{"formula": "BiGaTeO6", "sg": "P312, trigonal", "xc": "r²SCAN shifted to the HSE06 gap + SOC", "E_onset (direct absorption, α = 1/μm) [eV]": 3.16, "computed E_onset − E_g [eV]": 0.11, "E_onset (direct absorption, α = 10/μm) [eV]": 3.81, "direct contribution to the absorption coefficient at 589 nm [per μm]": 0.00, "maximum theoretical PV efficiency for a 0.5-micrometer-thick absorber (direct absorption only) [%]": 2.9}